Crystal  Case  Method  Energy relative to the unstrained structure [meV per atom]  Uniaxial normal stress (compression negative) [GPa]
1T-hafnium(IV) selenide  uniaxial strain ∥ [11-20]: -2.4%, transverse dimensions constant  PET-OMAD-S+D3(BJ) (machine-learned potential)  4.541  -2.751